Calculated properties

WMoO6 (tungsten molybdenum oxide) [P4mm, tetragonal] by PBE -> cell volume 116.0 Å³, number of formula units Z 1
calcium chlorite [Ccce, orthorhombic] by r2SCAN -> cell volume (28 atoms) 410.8 Å³, volume per atom 14.67 Å³
NiAu2CuSn4 [C2/m] by PBEsol -> cell volume (Z = 2) 315.6 Å³
KH2PO3S [Cm] by PBEsol -> cell volume 226.2 Å³, number of atoms in the cell 16